First-principles data

compound & space group & functional & remark & result \\
\hline
LiHgSeH & R$\bar{3}$m & PBEsol+D3(BJ) & doubtful: it relaxed to a cell whose proportions differ from the given one's by over 8% & unit cell volume (hexagonal axes, 24 atoms) 393.7 Å³ \\
AgAlI$_4$ & I$\bar{4}$ & r2SCAN+rVV10 & - & unit cell volume (Z = 2) 460.9 Å³ \\
B2 OsAl & - & GGA-PBEsol & - & unit cell volume 26.80 Å³; number of atoms in the cell 2 \\
Mg2Pb2TeSSe2 & P-1 & GGA-PBEsol & - & unit cell volume 399.3 Å³; number of formula units Z 2; volume per atom 24.95 Å³ \\
LuRu$_2$B$_2$ & I4/mmm & MS1 & - & unit cell volume 140.8 Å³; number of formula units Z 2 \\
ordered Hg$_{0.5}$Cd$_{0.25}$Zn$_{0.25}$Se & I$\bar{4}$2m & r2SCAN+rVV10 & - & unit cell volume (16 atoms) 432.3 Å³ \\
W$_3$SnS$_6$Se$_2$ & Pm & GFN1-xTB (tight binding) & - & unit cell volume (12 atoms) 216.1 Å³ \\
Cu$_{16}$MnFe$_7$Sn$_8$Se$_{32}$ & I$\bar{4}$2m & r²SCAN & - & unit cell volume 2954 Å³; number of atoms in the cell 128; volume per atom 23.08 Å³ \\
YNiN & P42/mmc & r²SCAN & - & unit cell volume (Z = 2) 85.92 Å³; volume per atom 14.32 Å³ \\
CuGaGeP$_3$ & C2 & r2SCAN+rVV10 & - & unit cell volume (156 atoms) 2916 Å³ \\
Sn$_{16}$OTe$_{15}$ & Im$\bar{3}$m & HSEsol & - & unit cell volume 1903 Å³; number of formula units Z 2 \\
Mn$_4$(P$_4$O$_{13}$)(PO$_4$)(P$_2$O$_7$) & P$\bar{1}$ & r2SCAN+U & - & unit cell volume (Z = 2) 868.0 Å³ \\
Y$_5$Ag & P4/mmm & GGA-PBEsol & - & unit cell volume (Z = 1) 170.6 Å³ \\
Ti3Nb & Amm2 & PET-OMAD-S (machine-learned potential) & - & unit cell volume 134.5 Å³; number of atoms in the cell 8; volume per atom 16.81 Å³ \\
Y$_4$ZnAl$_3$ & Imm2 & r²SCAN & - & unit cell volume (Z = 2) 400.0 Å³ \\
K2MgBeP2 & Ibam & r²SCAN & - & unit cell volume (24 atoms) 532.3 Å³; volume per atom 22.18 Å³ \\
CaIr$_2$Al$_7$ & I4/mmm & r2SCAN+rVV10+SOC & - & unit cell volume 354.4 Å³; number of atoms in the cell 20; volume per atom 17.72 Å³ \\
ordered In$_{0.6}$Al$_{0.2}$Ga$_{0.2}$P$_{0.4}$As$_{0.6}$ & Pm & GGA-PBEsol & - & unit cell volume 497.8 Å³; number of atoms in the cell 20 \\
Mn$_2$CoAu & P4/mmm & SevenNet-0 (machine-learned potential) & not the ground state; doubtful: it relaxed to a cell whose proportions differ from the given one's by over 8% & unit cell volume 57.44 Å³; number of atoms in the cell 4 \\
zinc-blende GaAs & F$\bar{4}$3m & LDA & - & unit cell volume (8 atoms) 176.7 Å³ \\
PtGa5Al3O14 & P1 & r²SCAN & - & unit cell volume 218.5 Å³; number of formula units Z 1; volume per atom 9.500 Å³ \\
Hf2Si & I4/mcm & r²SCAN & - & unit cell volume 222.3 Å³; number of atoms in the cell 12 \\
InTeI & P2$_1$/c & r2SCAN+rVV10 & - & unit cell volume (12 atoms) 468.0 Å³ \\
ordered AlP$_{0.8}$Sb$_{0.2}$ & Imm2 & GFN1-xTB (tight binding) & - & unit cell volume 439.0 Å³; number of atoms in the cell 20; volume per atom 21.95 Å³ \\
CuTa$_2$O$_6$ & Cmmm & r2SCAN+U+rVV10 & - & unit cell volume 417.2 Å³; number of atoms in the cell 36 \\
VCrIr$_3$Co$_3$ & P$\bar{6}$m2 & r²SCAN & doubtful & unit cell volume 101.7 Å³; number of atoms in the cell 8 \\
Ca$_2$Ge$_2$O$_6$(O$_2$) & R3 & r²SCAN & - & unit cell volume (hexagonal axes) 1496 Å³; number of atoms in the cell 108; volume per atom 13.85 Å³ \\
Bi₃Ti₃KTe & R3̄m & r²SCAN & - & unit cell volume (hexagonal axes, Z = 6) 1285 Å³ \\
PbCdTe$_2$ & R3m & SevenNet-l3i5 (machine-learned potential) & - & unit cell volume (hexagonal axes) 502.5 Å³; number of formula units Z 3 \\
LaHSe & P$\bar{6}$2m & GGA-PBE & - & unit cell volume 186.9 Å³; number of formula units Z 3 \\
Fe$_3$Ni$_4$Hg & Pmmm & GGA-PBE & - & unit cell volume 99.83 Å³; number of atoms in the cell 8 \\
C$_{11}$H$_6$ClO$_3$P & P$\bar{1}$ & PET-MAD-S 1.6+D3(BJ) (machine-learned potential) & - & unit cell volume 492.9 Å³; number of atoms in the cell 44; volume per atom 11.20 Å³ \\